DFT results

- BeB<sub>2</sub>C<sub>2</sub> (Pmmn): the RPA on the rivals' mixture (on r2SCAN's orbitals) RPA energy relative to competing phases -8 meV/atom